First-principles data

According to PBE0, orthorhombic BaI2 [Pnma] has a conventional cell volume of 519.6 Å³ and a number of atoms in the cell of 12.